First-principles data

r2SCAN predicts that V₆P₂N (No. 12) has an energy above hull of 33 meV/atom, a cohesive energy of 5.31 eV/atom, a states at Fermi level of 0.57 per eV per atom, an unenhanced Sommerfeld coefficient of 12.06 mJ/(mol K²) and a density of 5.97 g/cm³.

r2SCAN gives Sc4NiCu (F-43m) an energy above hull of 12 meV/atom, a cohesive energy of 4.37 eV/atom, a states at Fermi level of 0.94 per eV per atom, an unenhanced Sommerfeld coefficient of 13.32 mJ/(mol K²) and a density of 4.41 g/cm³.

r2SCAN predicts that Sc₅Te₃ (scandium telluride) (No. 193) has an energy above hull of 110 meV/atom, a cohesive energy of 4.29 eV/atom, a states at Fermi level of 0.55 per eV per atom, an unenhanced Sommerfeld coefficient of 10.40 mJ/(mol K²), a density of 5.54 g/cm³ and a formation energy with spin-orbit coupling of -0.910 eV/atom.

r2SCAN predicts that the Mg-Pd-Zn compound Mg₂Pd₃Zn (No. 65) has an energy above hull of 6 meV/atom, a cohesive energy of 3.55 eV/atom, a states at Fermi level of 0.24 per eV per atom, an unenhanced Sommerfeld coefficient of 3.42 mJ/(mol K²) and a density of 7.97 g/cm³.

r2SCAN gives the Tm-Co-Ga compound TmCoGa₅ (No. 123) an energy above hull of 0.0 meV/atom, a states at Fermi level of 0.25 per eV per atom, an unenhanced Sommerfeld coefficient of 4.20 mJ/(mol K²) and a density of 8.27 g/cm³.

r2SCAN gives the Mn-Ru-Ir compound MnRu₂Ir₅ (No. 139) an energy above hull of 14 meV/atom, a cohesive energy of 6.57 eV/atom, a states at Fermi level of 0.78 per eV per atom, an unenhanced Sommerfeld coefficient of 14.80 mJ/(mol K²), a density of 18.18 g/cm³ and a formation energy with spin-orbit coupling of -0.145 eV/atom.

r2SCAN gives the Zr-Co-Au compound Zr₃Co₂Au (No. 123) an energy above hull of 38 meV/atom, a cohesive energy of 5.37 eV/atom, a states at Fermi level of 0.63 per eV per atom, an unenhanced Sommerfeld coefficient of 8.94 mJ/(mol K²), a density of 9.22 g/cm³ and a formation energy with spin-orbit coupling of -0.385 eV/atom.

r2SCAN gives Ca₂HfTaN₄ (calcium hafnium tantalum nitride) (No. 10) an energy above hull of 2 meV/atom, a cohesive energy of 6.34 eV/atom, a states at Fermi level of 0.19 per eV per atom, an unenhanced Sommerfeld coefficient of 3.60 mJ/(mol K²), a density of 8.26 g/cm³ and a formation energy with spin-orbit coupling of -1.628 eV/atom.